compound	symmetry	functional	remark	result
TmP₅	P2₁/m	hybrid DFT (HSE06)	-	intrinsic electrical conductivity in the most conductive direction divided by the relaxation time at 600 K 0.0070 ×10¹⁸ per Ω m s; intrinsic electrical conductivity in the most conductive direction divided by the relaxation time at 900 K 0.12 ×10¹⁸ per Ω m s; σ_2/τ (undoped, 600 K) 0.0046 ×10¹⁸ per Ω m s; σ_2/τ (undoped, 900 K) 0.074 ×10¹⁸ per Ω m s; smallest principal value of intrinsic σ/τ at 600 K 0.0040 ×10¹⁸ per Ω m s; smallest principal value of intrinsic σ/τ at 900 K 0.069 ×10¹⁸ per Ω m s
SrMgNiH₄	P2₁3	DFT (r2SCAN)	-	NLO coefficient d_powder 14.0 pm/V; maximum second-order NLO coefficient d for co-polarized fundamental and SH waves 19.2 pm/V; index of refraction (n) 2.52; Miller coefficient 0.092 pm/V
VBiO₃	Pm-3m	DFT-PBEsol	not the ground state	theoretical energy band gap 0.00 eV
Rh₂AuGe	P4/mmm	hybrid DFT (HSE06)	-	mean density of states in a window of roughly ±0.2 eV centred on E_F 0.343 states/eV per atom; Fermi-surface average of v_F 3.956 10⁵ m/s